First-principles data

MACE-MPA-0 (machine-learned potential) predicts that GaIrScTi (space group P4mm, No. 99) has a lowest optical phonon at the zone centre (negative if imaginary) of 80.23 cm⁻¹.
PET-OMat-S (machine-learned potential) gives Ca4N4Ti (space group P-1, No. 2) a lowest optical phonon at the zone centre (negative if imaginary) of 86.78 cm⁻¹.
DFT (PBEsol) gives TaZr2 (space group Cmmm) a lowest optical phonon at the zone centre (negative if imaginary) of -49.91 cm⁻¹.
DFT (PBEsol) predicts that BiInO3 (space group R-3, No. 148) (pressurized to 2 GPa) has a lowest optical phonon at the zone centre (negative if imaginary) of 99.92 cm⁻¹, a mean electronic relative permittivity of 6.387, a long-wavelength refractive index (mean over directions) of 2.527 and a birefringence (extraordinary less ordinary index) of -0.062.
hybrid DFT (HSE06) gives AgAlGa4S8 (space group P-42m, No. 111) (in the AgGa4AlSe8 lattice) a lowest optical phonon at the zone centre (negative if imaginary) of 38.29 cm⁻¹.
DFT (PBEsol) predicts that MgB2C2 (space group Pnnm) has a lowest optical phonon at the zone centre (negative if imaginary) of 146.1 cm⁻¹, a mean lattice thermal conductivity at 300 K of 46.23 W/(m K) and a mean lattice thermal conductivity at 300 K with a single isotope of each element of 52.15 W/(m K).
SevenNet-0+D3(BJ) (machine-learned potential) gives HfS3Se5Sn3 (space group P3m1, No. 156) (+1% uniaxial deformation along [11-20]) a lowest optical phonon at the zone centre (negative if imaginary) of 12.43 cm⁻¹.
DFT (r2SCAN) gives rhombohedral perovskite potassium niobium oxide ((0001) in-plane biaxial strain of +2%) a lowest optical phonon at the zone centre (negative if imaginary) of 166.2 cm⁻¹, a mean electronic relative permittivity of 4.695, a long-wavelength refractive index (mean over directions) of 2.167 and a birefringence (extraordinary less ordinary index) of -0.143. As measured, unstrained KNbO3 (Amm2) has an electronic permittivity of 4.69 and a refractive index of 2.2 (single crystal, at 633 nm). As measured, unstrained KNbO3 (orthorhombic, Amm2) has a size of the birefringence of 0.1323 (single crystal, at 1064 nm).
DFT (r2SCAN) predicts that Bi6O12W (space group R-3, No. 148) (+3% shear deformation between [1-100] and [11-20]) has a lowest optical phonon at the zone centre (negative if imaginary) of 62.26 cm⁻¹, a mean electronic relative permittivity of 6.023 and a long-wavelength refractive index (mean over directions) of 2.454.
DFT (PBEsol) gives La6Al2O (space group Fm-3m) (+1.5% uniaxial strain along [110], other dimensions held) a lowest optical phonon at the zone centre (negative if imaginary) of 10.78 cm⁻¹.
DFT (r2SCAN) gives AgBiNa2 (space group Cmcm, No. 63) a lowest optical phonon at the zone centre (negative if imaginary) of 42.14 cm⁻¹, a mean lattice thermal conductivity at 300 K of 1.066 W/(m K) and a mean lattice thermal conductivity at 300 K with a single isotope of each element of 1.067 W/(m K).
DFT (PBEsol) predicts that Mg2LaTaO6 (space group R-3) has a lowest optical phonon at the zone centre (negative if imaginary) of 74.15 cm⁻¹, a mean electronic relative permittivity of 4.347, a long-wavelength refractive index (mean over directions) of 2.085 and a birefringence (extraordinary less ordinary index) of 0.055.
DFT (r2SCAN) gives Cs2I4Se (space group I4/mmm, No. 139) a lowest optical phonon at the zone centre (negative if imaginary) of 15.41 cm⁻¹, a mean electronic relative permittivity of 3.571 and a long-wavelength refractive index (mean over directions) of 1.890.
DFT (r2SCAN) gives Cd4Mg2SeTe5 (space group P3m1, No. 156) a lowest optical phonon at the zone centre (negative if imaginary) of 19.55 cm⁻¹.
PET-OMAD-S (machine-learned potential) gives GaIn3O8Zn2 (space group R-3m, No. 166) a lowest optical phonon at the zone centre (negative if imaginary) of 77.20 cm⁻¹, a mean lattice thermal conductivity at 300 K of 12.53 W/(m K), a lattice thermal conductivity across the c axis at 300 K of 11.94 W/(m K), a lattice thermal conductivity along the c axis at 300 K of 13.70 W/(m K) and a mean lattice thermal conductivity at 300 K with a single isotope of each element of 12.65 W/(m K).
hybrid DFT (HSE06) gives gupeiite (triiron silicide) (remark: doubtful: the run may have ended in a false, metastable or unconverged electronic or spin state) a lowest optical phonon at the zone centre (negative if imaginary) of 211.2 cm⁻¹.
hybrid DFT (HSE06) predicts that Cs2Li2O4Th (space group C2/m, No. 12) has a lowest optical phonon at the zone centre (negative if imaginary) of 37.78 cm⁻¹.
HSE06+D3 predicts that SeTe2 (space group P1) (+0.5% biaxial strain in the (001) plane) has a lowest optical phonon at the zone centre (negative if imaginary) of 42.83 cm⁻¹.
DFT (PBEsol) predicts that TaIr5 (space group Cmmm) (+0.75% biaxial strain in the (001) plane) has a lowest optical phonon at the zone centre (negative if imaginary) of 115.0 cm⁻¹.
DFT (PBEsol) gives BaCaHg2Al2 (space group P-3m1) a lowest optical phonon at the zone centre (negative if imaginary) of 59.63 cm⁻¹.
MACE-MPA-0 (machine-learned potential) gives Ta4N2PAs (space group P-6m2) a lowest optical phonon at the zone centre (negative if imaginary) of 73.56 cm⁻¹.
DFT (PBEsol) gives C3N3Ti5W (space group P4mm, No. 99) a lowest optical phonon at the zone centre (negative if imaginary) of 105.8 cm⁻¹.
DFT (PBEsol) gives AsMgPSn (space group I2_12_12_1, No. 24) a lowest optical phonon at the zone centre (negative if imaginary) of 68.47 cm⁻¹.
r2SCAN+rVV10 predicts that BiGaSeTe2 (space group R-3m, No. 166) has a lowest optical phonon at the zone centre (negative if imaginary) of -43.52 cm⁻¹.
DFT (PBEsol) gives KLiMgTe2 (space group I-4m2, No. 119) a lowest optical phonon at the zone centre (negative if imaginary) of 61.40 cm⁻¹, a mean electronic relative permittivity of 5.159, a long-wavelength refractive index (mean over directions) of 2.271 and a birefringence (extraordinary less ordinary index) of -0.047.
hybrid DFT (HSE06) gives Co6Ge2Si (space group P-62m, No. 189) (remark: doubtful: the run may have ended in a false, metastable or unconverged electronic or spin state) a lowest optical phonon at the zone centre (negative if imaginary) of -377.5 cm⁻¹.
hybrid DFT (HSE06) predicts that Rb2TeO3 (space group P321) (-0.75% biaxial strain in the (0001) plane) has a lowest optical phonon at the zone centre (negative if imaginary) of 55.09 cm⁻¹.
hybrid DFT (HSE06) gives C4CrTi4 (space group I4/m, No. 87) a lowest optical phonon at the zone centre (negative if imaginary) of 200.1 cm⁻¹.
PET-MAD-S 1.6 (machine-learned potential) predicts that In2Ga3P4Sb (space group R3m) (+1.6% biaxial strain in the (0001) plane) has a lowest optical phonon at the zone centre (negative if imaginary) of 39.30 cm⁻¹.
DFT (r2SCAN) predicts that chalcopyrite CuAlSe2 (space group I-42d) has a lowest optical phonon at the zone centre (negative if imaginary) of 64.56 cm⁻¹.
MACE-MPA-0 (machine-learned potential) predicts that BaCu4Sb2 (space group Cmmm, No. 65) has a lowest optical phonon at the zone centre (negative if imaginary) of -28.33 cm⁻¹.
BEEF-vdW predicts that CsRbSe (space group F-43m, No. 216) has a lowest optical phonon at the zone centre (negative if imaginary) of 65.35 cm⁻¹.